1. Ba₃CaMo₂O₉ (No. 5): r2SCAN+U separation of the two highest valence bands in the VBM spin channel 0.14 eV